According to r2SCAN, CuAs (P6_3/mmc) has a volume of the conventional unit cell (Z = 2) of 63.12 Å³. According to r2SCAN+rVV10, ordered K0.5Na0.5Te (P6_3/mmc) has a volume of the conventional unit cell (8 atoms) of 296.2 Å³ and a volume per atom of 37.02 Å³. At the r2SCAN-L level, Ir2CuNiAl4 (C222) shows a volume of the conventional unit cell of 211.5 Å³ and a number of atoms in the cell of 16. According to r2SCAN, Cu3Sc2 (Fdd2) has a volume of the conventional unit cell (Z = 8) of 646.0 Å³ and a volume per atom of 16.15 Å³. According to PBE, HgCdSTe (P3m1) has a volume of the conventional unit cell of 126.3 Å³ and a number of atoms in the cell of 4. At the HSE06+D3(BJ) level, Mo3TaS4Se4 (P3m1) shows a volume of the conventional unit cell (12 atoms) of 217.1 Å³. According to PBEsol, Pt7OsRu8Sc15Si (Cm) has a volume of the conventional unit cell of 1030 Å³ and a number of atoms in the cell of 64. At the PBEsol level, Pb2CaSrTeSeS2 (Pm) shows a volume of the conventional unit cell of 225.0 Å³ and a number of atoms in the cell of 8. According to PET-OMat-S (machine-learned potential), Cr2Nb2CN (P4mm) has a volume of the conventional unit cell (Z = 1) of 69.47 Å³ and a volume per atom of 11.58 Å³. According to PBE, GaAlNP (R3m) has a volume of the conventional unit cell (hexagonal axes) of 188.2 Å³, a number of atoms in the cell of 12 and a volume per atom of 15.68 Å³. According to PET-OMAD-S (machine-learned potential), purple plague (Al2Au) (Fm-3m) has a volume of the conventional unit cell (12 atoms) of 216.5 Å³. At the r2SCAN level, GeSi7 (C2/m) shows a volume of the conventional unit cell of 345.2 Å³, a number of formula units Z of 2 and a volume per atom of 21.58 Å³. According to GFN1-xTB (tight binding), PbSn4Ge5 (R3m) has a volume of the conventional unit cell (hexagonal axes) of 878.4 Å³ and a number of formula units Z of 3. According to HSE06, Sc2MgGeO6 (R3) has a volume of the conventional unit cell (hexagonal axes, Z = 3) of 318.2 Å³. According to r2SCAN, In3RhTi12 (P4/mmm) has a volume of the conventional unit cell (Z = 1) of 286.9 Å³. At the OFR2 level, SnAu2Sb (P-6m2) shows a volume of the conventional unit cell (4 atoms) of 91.84 Å³. At the r2SCAN level, LiCa6Ni3O12 (R-3) shows a volume of the conventional unit cell (hexagonal axes) of 1468 Å³ and a number of atoms in the cell of 132. According to PBEsol, VTiO4 (I-4m2) has a volume of the conventional unit cell (12 atoms) of 132.3 Å³. According to SOGGA, Ru5Ge (P2/m) has a volume of the conventional unit cell (Z = 1) of 80.81 Å³ and a volume per atom of 13.47 Å³. At the PBEsol level, AlTlCO (P6_3mc) shows a volume of the conventional unit cell (Z = 2) of 106.6 Å³. According to HSE06, Mg13Cd7Zn14SnSe35 (P1) has a volume of the conventional unit cell of 1807 Å³, a number of formula units Z of 1 and a volume per atom of 25.82 Å³. According to r2SCAN, Bi3Pd2YSr (Cmcm) has a volume of the conventional unit cell of 786.2 Å³ and a number of atoms in the cell of 28. According to r2SCAN+rVV10, C2O7S (P2_1) has a volume of the conventional unit cell of 279.6 Å³, a number of atoms in the cell of 20 and a volume per atom of 13.98 Å³. At the PBEsol level, Cr2CaSrO8 (I-4m2) shows a volume of the conventional unit cell (24 atoms) of 345.3 Å³ and a volume per atom of 14.39 Å³.